Calculated properties

compound	symmetry	case	theory	remark	result
calcium pyrophosphate	#14	mobile electrons	HSE06 + SOC	-	thermoelectric power (TEP) at 600 K with doping of 1e+18 per cubic centimetre -496 μV/K; thermoelectric power (TEP) at 600 K with doping of 1e+19 per cubic centimetre -301 μV/K; thermoelectric power (TEP) at 600 K with doping of 1e+20 per cubic centimetre -126 μV/K
C5H10N2O5	#15	at 1 GPa	r2SCAN+D3(BJ)	doubtful	hole effective mass mh* harmonically averaged over directions 8.165 m₀